Calculated properties

formula & space group & case & method & intragranular κ_lat along the a axis (grain size 100 nm) [W/m-K] & b-axis lattice thermal conductivity of a single 100 nm grain [W/m-K] & c-axis κph within one 100 nm crystallite [W/m-K] \\
\hline
ordered BaTe0.75Se0.25 & Pmmm & at 300 kelvin & r2SCAN+rVV10 & 3.0 & 3.3 & 2.9 \\
ordered Mg0.25Cd0.25Zn0.5Te & I-42m & at 300 kelvin & r2SCAN+rVV10 & 3.0 & 3.0 & 2.4 \\
Gd2MoO6 & I41/acd & at 600 kelvin & r²SCAN & 2.1 & 2.1 & 1.1 \\
tetragonal spinel CoMn2O4 & - & at 600 kelvin & r2SCAN+U & 7.2 & 7.2 & 3.7 \\
GaTeF & Pnnm & at 300 K & r2SCAN+rVV10 & 1.2 & 0.70 & 2.4 \\
LiHoW2O8 & P2/c & at 300 kelvin & r²SCAN & 1.9 & 0.98 & 1.4 \\